Simulation summary

With r2SCAN, harmonic, we obtain for Li5Sn [P6/mmm] a min. optical phonon freq. at Γ (DFT-r2SCAN, neg. if imag.) of 35 cm⁻¹, a max. phonon frequency at q = 0 (r2SCAN, without NAC) of 373 cm⁻¹, a min. cell-doubling phonon freq. (r2SCAN, imaginary as negative) of 50 cm⁻¹, a frequency of the leading phonon instability in r²SCAN (negative, 0 if no mode is unstable) of 0 cm⁻¹, a highest r2SCAN phonon frequency of 401 cm⁻¹ and a mean phonon wavenumber at the r²SCAN level of 239 cm⁻¹. With DFT-HSE06, we obtain for Tl2S [P-3m1] a theoretical band gap of 0.00 eV. Experiment gives Tl2S (R-3) a band gap of 1.2 eV. With time-dependent r2SCAN, we obtain for BaTaS3 [P63/mmc] a position of the main maximum of −Im(1/ε) in TD-DFT of 23.6 eV. With DFT-HSE06, we obtain for RbSrCl3 [R-3] a theoretical lowest direct bandgap of 6.64 eV.